r2SCAN+rVV10 gives tetragonal Zn2AsI (space group #122) a volume of the unit cell (16 atoms) of 428.2 Å³.